Computed values

Formula	Space group	Theory	Conventional cell volume [Å³]	Number of formula units Z	Volume per atom [Å³]
Ba<sub>2</sub>TiTaO<sub>6</sub>	Fm-3m	MACE-MPA-0 (machine-learned potential)	550.2	4	13.76